First-principles data

LaCoS3 (Pnma) | r²SCAN shifted to the HSE06 gap | index of refraction for a-polarized light (589 nm) 3.52 | b-axis refractive index at 589 nm 3.58 | refractive index along the c axis at 589 nm 3.63
VWRuPt (Pmmm) | r²SCAN | N_3d(E_F) of V in states/(eV·V atom) 1.08 | N_5d(E_F) of W in states/(eV·W atom) 0.65 | N_4d(E_F) of Ru in states/(eV·Ru atom) 0.54 | N_5d(E_F) of Pt in states/(eV·Pt atom) 0.21
K3BiZn2O6 (C2/m) | r²SCAN | energy above the convex hull 32 meV per atom | cohesive energy E_c 3.54 eV atom⁻¹ | ρ 5.60 g/cc | formation energy E_f calculated with spin–orbit coupling (SOC) -1.432 eV atom⁻¹
a-Zn0.7Y0.3O0.7N0.3–4H-SiC interface | r²SCAN (remark: a learned potential made the glass) | volumetric mass density of the gate dielectric 5.123 g/cc | high-frequency dielectric constant of the insulator 4.729
MnPd2Au9 (P4/mmm) | r²SCAN | Pd quadrupolar coupling magnitude 3.65 MHz | maximum palladium nuclear quadrupole resonance (NQR) frequency 1.09 MHz
Cd2Hg2SSe3 (P3m1) | MACE-MPA-0 (machine-learned potential) (remark: without LO-TO splitting) | ω_max(Γ) 242 cm-1
MgPtPdGe (Pmmm) | HSE12s+SOC | calculated VBM–CBM gap 0.00 eV
YCuC (C2/m) | r²SCAN | volume per atom 15.3 Å³ per atom